Computed values

With HSE, we obtain for Y₃SbAsSe [C2, No. 5] a conventional cell volume (Z = 2) of 311.5 Å³.
Calculations on W₂IrPt [Cmmm, No. 65] with r²SCAN yield a conventional cell volume (8 atoms) of 120.5 Å³.
With vdW-DF-cx, we obtain for O3-LiVO₂ a conventional cell volume (hexagonal axes, Z = 3) of 102.2 Å³.
With r²SCAN, we obtain for La₃Ag₂N [Cmmm, No. 65] a conventional cell volume of 292.9 Å³ and a number of atoms in the cell of 12.
With SevenNet-0 (machine-learned potential), we obtain for C40 CrSi₂ a conventional cell volume (Z = 3) of 107.0 Å³.
With EAM (force field), we obtain for MoPd₂Cu [I4/mmm, No. 139] a conventional cell volume (Z = 2) of 118.3 Å³ and a volume per atom of 14.79 Å³.
Calculations on Ti₃AlN [Pm3̄m, No. 221] with GGA-PBEsol yield a conventional cell volume (5 atoms) of 68.49 Å³ and a volume per atom of 13.70 Å³.
With GGA-PBEsol, we obtain for LaCu₃P₂ [P3̄m1, No. 164] a conventional cell volume of 93.04 Å³ and a number of atoms in the cell of 6.
With GGA-PBE, we obtain for Ni3TeO6 [R3] a conventional cell volume (hexagonal axes, 30 atoms) of 320.4 Å³.
With EAM (force field), we obtain for Ta₅W [P3̄m1, No. 164] a conventional cell volume (6 atoms) of 105.5 Å³.
With r²SCAN, we obtain for Mg₃Sb [I4/mmm, No. 139] a conventional cell volume of 180.9 Å³ and a number of formula units Z of 2.
Calculations on Ti2MoPd [P4/mmm] with GGA-PBEsol yield a conventional cell volume (4 atoms) of 60.98 Å³.